formula, symmetry, functional, remark, result, experiment
C18H12BeN2O2S2, Aea2, r2SCAN+rVV10, -, energy above hull 217 meV/atom; cohesive energy 5.36 eV/atom; density 1.54 g/cm³, -
K2Mo3O12Th, C2/c, r2SCAN, -, energy above hull 55 meV/atom; cohesive energy 5.77 eV/atom; density 4.51 g/cm³; formation energy with spin-orbit coupling -2.513 eV/atom, "density = 4.75 g/cm³ (monoclinically distorted scheelite, experimental)"
FePO4, Cmcm, r2SCAN+U, -, energy above hull 0.0 meV/atom; density 3.85 g/cm³, "density = 3.86 g/cm³ (ε, average of three determinations, metastable high-pressure phase, crystal structure)"
Ca4Bi6O13, Amm2, r2SCAN, -, energy above hull 4 meV/atom; cohesive energy 4.55 eV/atom; density 7.18 g/cm³; formation energy with spin-orbit coupling -1.885 eV/atom, -
C2F5O4RbSb2, P212121, r2SCAN, -, energy above hull 36 meV/atom; cohesive energy 4.62 eV/atom; density 3.79 g/cm³; formation energy with spin-orbit coupling -1.979 eV/atom, -
MnNa2NpS4, P2/m, r2SCAN, -, energy above hull 30 meV/atom; cohesive energy 4.25 eV/atom; density 4.52 g/cm³; formation energy with spin-orbit coupling -1.556 eV/atom, -
Br6InPbTl2, R3, r2SCAN+rVV10, -, energy above hull 100 meV/atom; cohesive energy 2.83 eV/atom; density 5.61 g/cm³, -
AlCoFeO4, P4122, r2SCAN+U, -, energy above hull 11 meV/atom; density 4.82 g/cm³, -
Na4PtO4, C2/m, r2SCAN, -, energy above hull 28 meV/atom; cohesive energy 3.69 eV/atom; density 4.87 g/cm³; formation energy with spin-orbit coupling -1.326 eV/atom, -
RbCo2ScBr8, C2/m, r2SCAN+U+rVV10, -, energy above hull 79 meV/atom; density 3.89 g/cm³, -
CrNaP2S7, C2, r2SCAN, -, energy above hull 22 meV/atom; cohesive energy 3.56 eV/atom; density 2.30 g/cm³, -
C12H12Cl2CuN2O10, P-1, r2SCAN+rVV10, -, energy above hull 583 meV/atom; cohesive energy 4.47 eV/atom; density 2.01 g/cm³, -
zinc indium selenide (ZnIn2Se4), P-42m, r2SCAN+rVV10, -, energy above hull 0.0 meV/atom; cohesive energy 3.28 eV/atom; density 5.40 g/cm³, ZnIn2Se4 (tetragonal): density = 5.36 g/cm³ (directly measured)
Al2Ba2P4Sr, C2/m, r2SCAN+rVV10, -, energy above hull 30 meV/atom; cohesive energy 4.28 eV/atom; density 3.84 g/cm³, -
Ba6Br3HSi2, C2/m, r2SCAN+rVV10, -, energy above hull 74 meV/atom; cohesive energy 3.71 eV/atom; density 4.14 g/cm³, -
Br8NaRb4Tl3, R-3m, r2SCAN+rVV10, -, energy above hull 32 meV/atom; cohesive energy 3.00 eV/atom; density 4.56 g/cm³; formation energy with spin-orbit coupling -1.509 eV/atom, -
Er2CrS4, Pca21, r2SCAN, 4f levels left out, energy above hull 24 meV/atom; density 5.89 g/cm³; net moment without 4f moments 0.00 μB per formula unit, -
BP4S3Br3, P21/m, r2SCAN+rVV10, -, energy above hull 9 meV/atom; cohesive energy 3.43 eV/atom; density 2.82 g/cm³, -
O6PbPuTi, P-31c, r2SCAN, -, energy above hull 95 meV/atom; cohesive energy 5.62 eV/atom; density 7.42 g/cm³; formation energy with spin-orbit coupling -2.537 eV/atom, -
AsF8K2, C2/m, r2SCAN, -, energy above hull 36 meV/atom; cohesive energy 3.50 eV/atom; density 2.71 g/cm³, -
C4H14ClErO9, C2/c, r2SCAN+rVV10, 4f levels left out, energy above hull 39 meV/atom; density 2.54 g/cm³, -
Rb2NiWS4, Fddd, r2SCAN+rVV10, -, energy above hull 0.0 meV/atom; cohesive energy 4.46 eV/atom; density 4.34 g/cm³; formation energy with spin-orbit coupling -1.041 eV/atom, -
LaScO3, P63/mmc, r2SCAN, -, energy above hull 105 meV/atom; cohesive energy 7.02 eV/atom; density 5.11 g/cm³, "LaScO3 (perovskite, Pnma): density = 5.786 g/cm³ (from unit-cell volume)"
O4Se8Sm7V, Pbam, r2SCAN, 4f levels left out, energy above hull 0.0 meV/atom; density 6.77 g/cm³; net moment without 4f moments 2 μB per formula unit, -
Rb3Sb2ScTe6, C2/m, r2SCAN+rVV10, -, energy above hull 0.0 meV/atom; cohesive energy 3.18 eV/atom; density 5.06 g/cm³; formation energy with spin-orbit coupling -0.890 eV/atom, -
BaSnGe3O9, P-6c2, r2SCAN, -, energy above hull 7 meV/atom; cohesive energy 5.13 eV/atom; density 4.79 g/cm³; formation energy with spin-orbit coupling -2.087 eV/atom, -
CuSeO4, P-1, r2SCAN, -, energy above hull 21 meV/atom; cohesive energy 3.64 eV/atom; density 4.14 g/cm³, -
C6H18CoHgN4Sb2Se5, P-1, r2SCAN+rVV10, -, energy above hull 71 meV/atom; cohesive energy 3.79 eV/atom; density 3.80 g/cm³; formation energy with spin-orbit coupling -0.212 eV/atom, -
C3H6N14O2, P-1, r2SCAN+rVV10, -, energy above hull 469 meV/atom; cohesive energy 4.27 eV/atom; density 1.90 g/cm³, -
Mn2Na2O7Si2, P21/c, r2SCAN+U, -, energy above hull 3 meV/atom; density 3.23 g/cm³, -
As3BiLa2, Imm2, r2SCAN+rVV10, -, energy above hull 41 meV/atom; cohesive energy 4.56 eV/atom; density 6.79 g/cm³; formation energy with spin-orbit coupling -1.169 eV/atom, -
Br2LaO2Pu, P4mm, r2SCAN+rVV10, -, energy above hull 4 meV/atom; cohesive energy 5.89 eV/atom; density 7.69 g/cm³; formation energy with spin-orbit coupling -3.109 eV/atom, -